rev-vdW-DF2 gives PtMnGe (P42/mmc) (remark: another spin order may be lower) a net moment of 4.03 μB/formula unit.
r²SCAN predicts that Ba3W2O9 (R-3m) has a net moment of 0.00 μB/formula unit.